{"formula": "perovskite rubidium manganese fluoride", "sg": "Pm-3m", "xc": "r²SCAN+U", "average Rb vibrational frequency ωav [1/cm]": 87, "average Mn vibrational frequency ωav [1/cm]": 210, "average F vibrational frequency ωav [1/cm]": 229}
{"formula": "Ir1 La2 Ru3", "sg": "R-3m", "case": "193Ir Mössbauer spectroscopy", "xc": "r²SCAN", "Ir Mössbauer isomer shift with respect to iridium metal [mm/s]": 1.55}
{"formula": "Be0.9Ba0.1O0.86N0.1/1L MoSe2 gate stack", "xc": "dielectric-dependent PBE0", "remark": "a learned potential made the glass; this method failed its lab check", "calculated gate dielectric bandgap [eV]": 6.660}
{"formula": "silver aluminum telluride (AgAlTe2)", "sg": "I-42d", "xc": "r²SCAN+rVV10", "Δa/a0 in percent at a ΔV/V0 of 1%": 0.32, "percent expansion of the c axis for 1% volume expansion": 0.37}